{"formula": "RbSrLaMoO6", "sg": "F-43m, #216", "xc": "LDA", "unit cell volume [Å³]": 600.3, "number of atoms in the cell": 40, "volume per atom [Å³]": 15.01}
{"formula": "Ni14IrZn", "sg": "Amm2, #38", "xc": "r²SCAN", "unit cell volume (Z = 2) [Å³]": 351.0}
{"formula": "Nb3Te2", "sg": "I4/mmm, #139", "xc": "r²SCAN+D3(BJ)", "unit cell volume [Å³]": 221.9, "number of atoms in the cell": 10}
{"formula": "Hf3Ru2Cu", "sg": "P4/mmm, #123", "xc": "PET-OMat-S (machine-learned potential)", "unit cell volume [Å³]": 102.2, "number of atoms in the cell": 6, "volume per atom [Å³]": 17.03}
{"formula": "MgZn2O3", "sg": "P3m1, #156", "xc": "PBE", "unit cell volume (Z = 1) [Å³]": 73.81, "volume per atom [Å³]": 12.30}
{"formula": "GaAlSb2", "sg": "F-43m, #216", "xc": "PBE", "unit cell volume (64 atoms) [Å³]": 1946, "volume per atom [Å³]": 30.41}
{"formula": "In7SbSi8O28", "sg": "C2, #5", "xc": "r²SCANh", "unit cell volume (Z = 2) [Å³]": 1055, "volume per atom [Å³]": 11.99}
{"formula": "LaCuSn3", "sg": "I4mm, #107", "xc": "r²SCAN", "unit cell volume (10 atoms) [Å³]": 252.0, "volume per atom [Å³]": 25.20}
{"formula": "BST50 (BaSrTi2O6)", "sg": "Imm2, #44", "xc": "PBE", "unit cell volume (20 atoms) [Å³]": 258.5}
{"formula": "Ba7BiW8O32", "sg": "P1, #1", "xc": "B3LYP", "unit cell volume [Å³]": 840.5, "number of formula units Z": 1}
{"formula": "RuNi4", "sg": "R-3m, #166", "xc": "MACE-MPA-0 (machine-learned potential)", "unit cell volume (hexagonal axes, 15 atoms) [Å³]": 175.3}
{"formula": "CaYNi2Ga2", "sg": "P4mm, #99", "xc": "PBEsol", "unit cell volume [Å³]": 112.6, "number of formula units Z": 1}
{"formula": "MgCdTe2", "sg": "P3m1, #156", "xc": "SevenNet-0 (machine-learned potential)", "unit cell volume [Å³]": 141.6, "number of formula units Z": 1}
{"formula": "CaPd3B", "sg": "P4mm, #99", "xc": "AM05", "unit cell volume (Z = 1) [Å³]": 76.07}
{"formula": "Bi2O2Se", "sg": "I4/mmm", "xc": "PET-OMAD-S (machine-learned potential)", "unit cell volume [Å³]": 181.9, "number of formula units Z": 2}
{"formula": "Ta4NiBe", "sg": "P4/mcc", "xc": "r²SCAN", "unit cell volume [Å³]": 181.2, "number of atoms in the cell": 12, "volume per atom [Å³]": 15.10}
{"formula": "HoCuS2", "sg": "Pnma", "xc": "PBEsol", "remark": "not the ground state", "unit cell volume (16 atoms) [Å³]": 317.3}
{"formula": "Li4Ba2Cu11", "sg": "P-3m1, #164", "xc": "r²SCAN+rVV10", "unit cell volume (Z = 1) [Å³]": 329.6}
{"formula": "BaMg6O(AsO4)4", "sg": "R-3m, #166", "xc": "r²SCAN", "unit cell volume (hexagonal axes) [Å³]": 996.2, "number of atoms in the cell": 84}
{"formula": "CuAlSnSe4", "sg": "I-4, #82", "xc": "r²SCAN+rVV10", "unit cell volume (14 atoms) [Å³]": 343.8}
{"formula": "BaNi4Sn12", "sg": "Im-3, #204", "xc": "r²SCAN", "unit cell volume [Å³]": 792.9, "number of atoms in the cell": 34}
{"formula": "CaPbCu4O6", "sg": "Pmm2, #25", "xc": "PET-OMat-S (machine-learned potential)", "unit cell volume (12 atoms) [Å³]": 164.1}
{"formula": "WHfSe3Te", "sg": "P3m1", "xc": "rVV10", "unit cell volume [Å³]": 293.1, "number of formula units Z": 2, "volume per atom [Å³]": 24.43}
{"formula": "nevskite (bismuth monoselenide)", "sg": "P-3m1, #164", "xc": "r²SCAN+D3(BJ)", "unit cell volume [Å³]": 359.7, "number of formula units Z": 6}